Compound, Symmetry, Functional, Result
Au2SbY, R3m, DFT-r2SCAN, "conventional cell volume (hexagonal axes, Z = 3) 290.3 Å³"
N5Ta2V, Cmcm, DFT-r2SCAN, cell volume (32 atoms) 390.1 Å³
O4SiSn2, P2, r²SCAN+rVV10, unit cell volume 1173 Å³; number of atoms in the cell 77; volume per atom 15.23 Å³
Co4P2Zr, P42/mnm, DFT-r2SCAN, unit cell volume (Z = 2) 167.7 Å³; volume per atom 11.98 Å³
SSeW, C2/m, PBE+D3(BJ), unit cell volume 449.3 Å³; number of formula units Z 8
Hg4Pd3, Immm, DFT-PBEsol, unit cell volume (14 atoms) 248.5 Å³
CoF6GaK, P312, DFT-r2SCAN, unit cell volume (9 atoms) 135.6 Å³; volume per atom 15.06 Å³
Se2Te4Zr3, P-3m1, rVV10, cell volume (Z = 1) 265.1 Å³